[r²SCAN+U] Ti2O3F in Pnnm: total magnetic moment per atom = 0.00 μ_B/atom
[r²SCAN+rVV10] C9H6CoN6O2 in C2/m: total magnetic moment per atom = 0.12 μ_B/atom
[r²SCAN] Be2UBa2As4 in C2/m: total magnetic moment per atom = 0.22 μ_B/atom
[r²SCAN] GaNi2Dy6 in Immm (remark: 4f moments left out): total magnetic moment per atom = 0.00 μ_B/atom